DFT results

With r2SCAN+U, we obtain for CoSr2O4 (P2_1, No. 4) a conventional cell volume (14 atoms) of 219.2 Å³ and a volume per atom of 15.66 Å³.
With r2SCAN+rVV10, we obtain for CaSc5Bi6 (C2/m) a conventional cell volume (Z = 2) of 665.5 Å³.
Calculations on CrNbHfN3 (C2/m, No. 12) with MACE-MPA-0 (machine-learned potential) (remark: not the ground state) yield a conventional cell volume of 255.8 Å³, a number of atoms in the cell of 24 and a volume per atom of 10.66 Å³.
With r²SCAN, we obtain for BaAgIn5 (P4/mmm) a conventional cell volume of 194.7 Å³, a number of formula units Z of 1 and a volume per atom of 27.82 Å³.
With PBE, we obtain for Cu4Mn5Dy9 (Pmmm, No. 47) a conventional cell volume (18 atoms) of 394.0 Å³.
Calculations on Ni2ZrAs2 (P-3m1, No. 164) with vdW-DF-cx yield a conventional cell volume of 80.68 Å³, a number of atoms in the cell of 5 and a volume per atom of 16.14 Å³.
With r²SCAN, we obtain for Zr4Mo (C2/m) a conventional cell volume of 213.9 Å³ and a number of atoms in the cell of 10.
With r²SCAN, we obtain for Mn3N (P6_322, No. 182) a conventional cell volume (8 atoms) of 94.48 Å³.
With r²SCAN, we obtain for PtSe (P4_2/mmc, No. 131) a conventional cell volume of 86.59 Å³ and a number of formula units Z of 2.
With r²SCAN, we obtain for Ga2Fe (Fddd, No. 70) a conventional cell volume (24 atoms) of 307.2 Å³ and a volume per atom of 12.80 Å³.
Calculations on HfSi2C3 (P3m1, No. 156) with HSE06 yield a conventional cell volume (Z = 2) of 145.2 Å³ and a volume per atom of 12.10 Å³.
With r2SCAN+D3(BJ), we obtain for ZrTe2 (R-3m, No. 166) a conventional cell volume (hexagonal axes, Z = 3) of 287.5 Å³.
With r²SCAN, we obtain for Ag2La (Imma, No. 74) a conventional cell volume (Z = 4) of 292.9 Å³.
With PBEsol, we obtain for VLi3S3Te (R3m, No. 160) (remark: doubtful) a conventional cell volume (hexagonal axes) of 647.2 Å³ and a number of formula units Z of 3.
Calculations on HgI2 (Pnma, No. 62) with HSE06+D3 yield a conventional cell volume (Z = 4) of 467.2 Å³.
With r²SCAN, we obtain for Sn4Au2Ni (C2/m, No. 12) a conventional cell volume of 306.0 Å³ and a number of formula units Z of 2.
Calculations on B3 AlAs with PBEsol+D3(BJ) yield a conventional cell volume of 178.5 Å³, a number of formula units Z of 4 and a volume per atom of 22.31 Å³.
With r²SCAN, we obtain for SnZnCu2S3Se (P1, No. 1) a conventional cell volume of 164.8 Å³ and a number of formula units Z of 1.
Calculations on Zr6Ru7Al16 (Fm-3m) with r²SCAN yield a conventional cell volume of 1857 Å³ and a number of atoms in the cell of 116.
With r²SCAN, we obtain for AuSbBr4 (C2) a conventional cell volume of 427.4 Å³ and a number of atoms in the cell of 12.
Calculations on Fr2Sb3 (Fmmm, No. 69) with HSE06 yield a conventional cell volume of 2100 Å³, a number of formula units Z of 8 and a volume per atom of 52.51 Å³.
With r2SCAN+rVV10, we obtain for Sn3Ni2 (P-3m1, No. 164) a conventional cell volume (Z = 1) of 92.99 Å³.
Calculations on Rh7Zn (Fm-3m, No. 225) with HSE12 yield a conventional cell volume of 429.0 Å³, a number of atoms in the cell of 32 and a volume per atom of 13.41 Å³.
With LDA, we obtain for AlCuSTe (I2_12_12_1, No. 24) a conventional cell volume of 344.6 Å³ and a number of atoms in the cell of 16.